Simulation summary

According to DFT-r2SCAN, Ho$_{2}$O$_{2}$Se (P-3m1, No. 164) has a unit cell volume of 84.70 Å³ and a number of atoms in the cell of 5.
At the SevenNet-0+D3(BJ) (machine-learned potential) level, AsBa$_{2}$O$_{6}$Ta (Fm-3m, No. 225) shows a unit cell volume of 577.3 Å³ and a number of formula units Z of 4.
According to r2SCAN+rVV10, C$_{10}$H$_{10}$Cl$_{2}$HgN$_{6}$O$_{2}$ (P-1, No. 2) has a unit cell volume (Z = 1) of 331.4 Å³.
At the DFT-r2SCAN level, AsPt (P-3m1, No. 164) shows a unit cell volume of 77.56 Å³ and a number of formula units Z of 2.